When N on S's site in zinc-blende CdS [F-43m] is calculated with HSE06, the (3+/2+) CTL above the VBM is 0.27 eV, the (3+/2+) CTL below the CBM is 1.84 eV, the (0/1-) CTL above the VBM is 0.65 eV and the (0/1-) CTL below the CBM is 1.46 eV. We ran r2SCAN+U on MoNb2Ba3O9 [P-3m1] (T/K = 300) and found that its frequency at 50% cumulative lattice thermal conductivity is 67 cm-1 and its frequency at 90% cumulative lattice thermal conductivity is 239 cm-1. We ran HSE06 on PdK3H3 [P42/mnm] and found that its calculated minimum direct energy gap is 2.49 eV and its calculated Eg (with SOC) is 2.46 eV. When RhRbS2 [R3m] is calculated with PBEsol, the hole conductivity effective mass (directional harmonic mean) is 1.238 m_0, the G_Hill is 36.87 GPa, the E_Hill is 94.37 GPa, the elastic constant C11 is 138.9 GPa and the elastic constant C12 is 54.35 GPa. When Mg6PdBi2 [P-62m] is calculated with r²SCAN, the bare intraband plasma frequency ħω_p is 4.35 eV, the lowest bare plasma energy over all polarisations is 3.55 eV, the lowest volume plasmon energy Ep is 12.60 eV, the solar absorptance of an opaque sample is 43 %, the visible light transmission (VLT) through a 10 nm film is 18 % and the hyperbolic window width is 0.00 eV. When Lu2IrB2 [P4/mbm] is calculated with r²SCAN, the bulk modulus B is 164 GPa. When a (100)-oriented surface of Y3As5O12 [I-43m] is calculated with r²SCAN, the surface energy σ is 0.73 J/m^2. We ran LDA on Sc3SiS2 [Immm] (remark: doubtful: it includes the strain energy of another functional's geometry) and found that its ΔEf is -1.68 eV per atom. When Cu2Ba2Te2S [C2/m] is calculated with r2SCAN+rVV10 shifted to the HSE06 gap, the n(589 nm) nearly ⊥ bc is 2.98, the refractive index along the b axis at 589 nm is 3.12 and the refractive index at 4° from [001] at a wavelength of 589 nm is 3.25. When AlGa4Pd3Ca2 [P-4m2] is calculated with r²SCAN, the ε″ (interband, 0.5 eV) is 101, the ε″ (interband, 0.75 eV) is 55, the ε″ (interband, 1 eV) is 37, the ε″ (interband, 1.25 eV) is 23, the ε″ (interband, 1.5 eV) is 18 and the ε″ (interband, 2 eV) is 8.1. When BiMn2Sc6 [Immm] is calculated with r²SCAN, the ΔEf is -0.20 eV per atom. We ran r2SCAN and r2SCAN+rVV10 on Sc2Rb3Cl9 [R-3c] and found that its highest infrared-active longitudinal optical mode frequency is 392 cm-1. We ran HSEsol on Lu2PtAl3 [R-3m] (on the lattice of La2PtAl3) and found that its calculated bandgap is 0.00 eV. We ran r²SCAN on Pt3SrAs [P4mm] and found that its bare plasma frequency ωpl is 4.69 eV, its vF,rms is 5.03 ×10⁵ m/s, its ρ·λ is 13.1 ×10⁻¹⁶ Ω m², its minimum plasma frequency is 4.17 eV, its Drude plasma energy (maximum over directions) is 5.59 eV and its resistivity scaling figure of merit ρλ for the best axis is 10.3 ×10⁻¹⁶ Ω m². We ran r²SCAN on a neutral O vacancy in Ir3Sr2O8 [C2/m] (4i site at (0.4, 0, 0.54), O-rich conditions) and found that its unrelaxed E_form is 3.55 eV and its change in total magnetization is 0.0 μB. When BaTl2Te2 [P-3m1] (temperature: 300) is calculated with Boltzmann equation in r2SCAN+rVV10, the average lattice thermal conductivity at 300 K (r2SCAN+rVV10) is 0.90 W/m-K, the lowest principal lattice thermal conductivity at 300 K from the phonon Boltzmann equation with r2SCAN force constants is 0.64 W/m-K, the r2SCAN Boltzmann-transport lattice thermal conductivity anisotropy (highest/lowest direction) at 300 K is 1.65, the mean ratio of phonon line width to phonon frequency at 300 K (DFT-BTE, r2SCAN) is 2.40 % and the wave-like tunneling fraction of the lattice thermal conductivity at 300 K from the Boltzmann transport equation with r2SCAN is 7.00 %. When MnNaI4 [C2/m] is calculated with r2SCAN+U+rVV10, the ρλ along the worst axis is 246 ×10⁻¹⁶ Ω m² and the spin polarisation of the current is 97 %. We ran HSE06 on Sc7NiI12 [R-3] and found that its maximum absolute local magnetic moment on Sc (atomic-sphere integration) is 0.61 μB. When TaRh6Sn [P4/mmm] is calculated with r²SCAN, the Ta 5d projected DOS at the Fermi level (states/eV per Ta atom) is 0.25, the Rh 4d projected DOS at the Fermi level (states/eV per Rh atom) is 0.54, the Sn 5s projected DOS at the Fermi level (states/eV per Sn atom) is 0.024 and the Sn 5p projected DOS at the Fermi level (states/eV per Sn atom) is 0.10. We ran r²SCAN on Sc4SnAsSe2 [P2/m] and found that its R(450 nm) is 37 %, its R(550 nm) is 38 %, its R(633 nm) is 41 % and its R(650 nm) is 41 %. When hole carriers in SrZrB2O6 [R-3] is calculated with r2SCAN + SOC, the peak thermoelectric power factor per relaxation time at 300 K is 19 ×10¹⁰ W/(m K² s), the peak thermoelectric power factor per relaxation time at 600 K is 25 ×10¹⁰ W/(m K² s) and the peak thermoelectric power factor per relaxation time at 900 K is 24 ×10¹⁰ W/(m K² s). When a (001)-oriented surface of CsI2Br [Pnma] (film thickness 14.5 Å) is calculated with TM, the E_vac − E_CBM is 3.78 eV. When Li3Y2US6 [C2/m] is calculated with r2SCAN shifted to the HSE06 gap, the calculated absorption onset relative to the band gap is 0.01 eV, the optical absorption edge at 10 μm⁻¹ (direct transitions only) is 1.48 eV, the α_dir(589 nm) is 9.8 per μm and the ideal solar cell efficiency for a 0.5 μm thick absorber with direct absorption only is 30.3 %. We ran r²SCAN on AlZr2Hf [P4/mmm] and found that its Hf 5d projected DOS at the Fermi level (states/eV per Hf atom) is 0.76, its Zr 4d projected DOS at the Fermi level (states/eV per Zr atom) is 1.13 and its Al 3p projected DOS at the Fermi level (states/eV per Al atom) is 0.38.